DFT results

intermetallic Fe3Co5 (Cmmm) by r2SCAN => enthalpy of formation -0.2 eV atom⁻¹
In4ZnP4S (R3m) by PBEsol => lowest zone-centre optic mode frequency (negative when imaginary) 37.51 cm⁻¹